We ran r2SCAN on CoGdSi (Pnma) and found that its volume of the unit cell is 202.7 Å³ and its number of atoms in the cell is 12.

We ran r2SCAN on AlScLa2O6 (I4/m) and found that its volume of the conventional unit cell is 240.6 Å³ and its number of atoms in the cell is 20.

We ran HSE06 on Pt3RhIr3Fe2 (Cm) (remark: not the ground state; doubtful) and found that its volume of the unit cell is 255.3 Å³ and its number of atoms in the cell is 18.

We ran PET-OMat-S (machine-learned potential) on Si3P4 (I-43d) and found that its unit cell volume is 525.8 Å³, its number of formula units Z is 4 and its volume per atom is 18.78 Å³.